{"formula": "CsKAg₂ZrS₄", "sg": "P2", "case": "+2.4% biaxial strain in the (010) plane, other dimensions held", "xc": "DFT-PBEsol", "softest optical mode frequency at q = 0 (negative if unstable) [cm-1]": 15.78, "average high-frequency dielectric constant": 4.726, "long-wavelength index of refraction (isotropic average)": 2.174}
{"formula": "ZrS₃", "sg": "P2₁/m", "case": "-3% uniaxial strain along [010]", "xc": "rVV10", "softest optical mode frequency at q = 0 (negative if unstable) [cm-1]": 77.19}
{"formula": "NaRhS₂", "sg": "P3̄m1", "case": "-1% uniaxial strain along [11-20]", "xc": "r²SCAN+D3(BJ)-ATM", "softest optical mode frequency at q = 0 (negative if unstable) [cm-1]": 138.5, "average high-frequency dielectric constant": 9.609, "long-wavelength index of refraction (isotropic average)": 3.100}
{"formula": "Fe₃Ge", "sg": "Pm3̄m", "case": "-1.6% biaxial strain in the (001) plane", "xc": "DFT-HSE06", "softest optical mode frequency at q = 0 (negative if unstable) [cm-1]": 188.2}
{"formula": "MoNiCu₂", "sg": "P4mm", "xc": "PET-OMat-S (machine-learned potential)", "softest optical mode frequency at q = 0 (negative if unstable) [cm-1]": 130.0}
{"formula": "LaAg₂Al₂", "sg": "I4/mmm", "case": "+1.5% biaxial strain in the (110) plane", "xc": "DFT-PBEsol", "softest optical mode frequency at q = 0 (negative if unstable) [cm-1]": 56.78}
{"formula": "YCo₂NiB", "sg": "P4/mmm", "case": "on the lattice of YRh2NiB", "xc": "PET-OMat-S (machine-learned potential)", "softest optical mode frequency at q = 0 (negative if unstable) [cm-1]": 58.59}
{"formula": "SrCaSc4O8", "sg": "F-43m", "case": "+1.5% biaxial strain in the (110) plane", "xc": "PET-OMat-S (machine-learned potential)", "softest optical mode frequency at q = 0 (negative if unstable) [cm-1]": 129.5}
{"formula": "PtHgF₆", "sg": "R3̄", "xc": "DFT-PBEsol", "softest optical mode frequency at q = 0 (negative if unstable) [cm-1]": 98.98, "average high-frequency dielectric constant": 3.789, "long-wavelength index of refraction (isotropic average)": 1.946, "extraordinary minus ordinary refractive index": 0.087}
{"formula": "Al₂SnTe", "sg": "I4̄2d", "xc": "PET-OMAD-S (machine-learned potential)", "softest optical mode frequency at q = 0 (negative if unstable) [cm-1]": 53.21}
{"formula": "Nb₂Mo", "sg": "Cmcm", "xc": "DFT-r2SCAN", "softest optical mode frequency at q = 0 (negative if unstable) [cm-1]": 133.8}
{"formula": "Li₅HF₄", "sg": "R3̄m", "case": "+1% biaxial strain in the (0001) plane", "xc": "DFT-r2SCAN", "softest optical mode frequency at q = 0 (negative if unstable) [cm-1]": 112.2, "average high-frequency dielectric constant": 2.229, "long-wavelength index of refraction (isotropic average)": 1.493, "extraordinary minus ordinary refractive index": -0.041}
{"formula": "Sb2B3P4As", "sg": "R3m", "xc": "DFT-r2SCAN", "softest optical mode frequency at q = 0 (negative if unstable) [cm-1]": -27.48}
{"formula": "LaCuOTe", "sg": "P4/nmm", "case": "on the lattice of AcCuOTe", "xc": "DFT-r2SCAN", "softest optical mode frequency at q = 0 (negative if unstable) [cm-1]": -25.76, "average high-frequency dielectric constant": 7.946, "long-wavelength index of refraction (isotropic average)": 2.819}
{"formula": "Sc₂Rh₃In₂", "sg": "R3̄m", "xc": "MACE-MPA-0 (machine-learned potential)", "softest optical mode frequency at q = 0 (negative if unstable) [cm-1]": 79.42}
{"formula": "MgInBr₂Cl", "sg": "P4/mmm", "xc": "DFT-HSE06", "softest optical mode frequency at q = 0 (negative if unstable) [cm-1]": -28.50}
{"formula": "Ag₅H₄F", "sg": "R3̄m", "xc": "SevenNet-l3i5 (machine-learned potential)", "softest optical mode frequency at q = 0 (negative if unstable) [cm-1]": -30.81}
{"formula": "SnO₂", "sg": "C2/m", "lab value": "SnO2 (P42/mnm): thermal conductivity 30.3 W/(m K) (ceramic, 311 K, 98% SnO2, bulk density 6.62 g/cm3)", "xc": "DFT-r2SCAN", "softest optical mode frequency at q = 0 (negative if unstable) [cm-1]": 111.5, "mean phonon thermal conductivity κ_ph at a temperature of 300 K [W m⁻¹ K⁻¹]": 29.33, "lattice thermal conductivity (κ_xx + κ_yy + κ_zz)/3 at 300 K with one isotope per element [W m⁻¹ K⁻¹]": 30.53}
{"formula": "NaGeO₆I", "sg": "P312", "case": "-2% biaxial strain in the (0001) plane", "xc": "DFT-r2SCAN", "softest optical mode frequency at q = 0 (negative if unstable) [cm-1]": 166.8}
{"formula": "Zn₂HfO₄", "sg": "C2/m", "case": "+1% biaxial strain in the (010) plane, other dimensions held", "xc": "DFT-HSE06", "softest optical mode frequency at q = 0 (negative if unstable) [cm-1]": 88.27}
{"formula": "Ba₂AsCl", "sg": "R3̄m", "case": "on the lattice of Ba2PCl", "xc": "DFT-PBEsol", "softest optical mode frequency at q = 0 (negative if unstable) [cm-1]": 77.35}
{"formula": "MgAgP", "sg": "P4/nmm", "xc": "DFT (LDA)", "softest optical mode frequency at q = 0 (negative if unstable) [cm-1]": 64.78}
{"formula": "In₂N", "sg": "P6₃mc", "xc": "DFT-r2SCAN", "softest optical mode frequency at q = 0 (negative if unstable) [cm-1]": 34.20}
{"formula": "Y₂Ge₂O₇", "sg": "C2/m", "case": "-1% biaxial strain in the (001) plane", "xc": "DFT-HSE06", "remark": "doubtful: two programs disagree under PBEsol", "softest optical mode frequency at q = 0 (negative if unstable) [cm-1]": 62.27}